Crystal & Symmetry & Theory & Result \\
\hline
NaHg6F12 & R-3 & r2SCAN meta-GGA & bare conduction-electron plasma energy E_p 2.33 eV; lowest-energy plasmon 1.45 eV; width of the transparent region above the plasmon frequency 3.02 eV; absorptance averaged over the solar spectrum in the opaque limit 74 %; fraction of daylight transmitted by a 10-nm-thick film 98 %; width of the photon-energy range with hyperbolic dispersion 0.00 eV \\
tetragonal HfNbCu2Sn4 & P4mm & r2SCAN meta-GGA & bare conduction-electron plasma energy E_p 2.64 eV; lowest unscreened intraband plasma energy over electric-field directions 1.90 eV; lowest-energy plasmon 15.92 eV; absorptance averaged over the solar spectrum in the opaque limit 43 %; fraction of daylight transmitted by a 10-nm-thick film 17 %; width of the photon-energy range with hyperbolic dispersion 0.00 eV \\
Y2IrAuC & P4/mmm & r2SCAN meta-GGA & bare conduction-electron plasma energy E_p 4.30 eV; lowest unscreened intraband plasma energy over electric-field directions 4.18 eV; lowest-energy plasmon 13.89 eV; absorptance averaged over the solar spectrum in the opaque limit 48 %; fraction of daylight transmitted by a 10-nm-thick film 33 %; width of the photon-energy range with hyperbolic dispersion 0.00 eV \\
K3Hg2 & Immm & r2SCAN meta-GGA & bare conduction-electron plasma energy E_p 3.21 eV; lowest unscreened intraband plasma energy over electric-field directions 2.28 eV; lowest-energy plasmon 2.95 eV; width of the transparent region above the plasmon frequency 0.43 eV; plasmonic figure of merit −ε′/ε″ at 633 nm 2.8; absorptance averaged over the solar spectrum in the opaque limit 36 % \\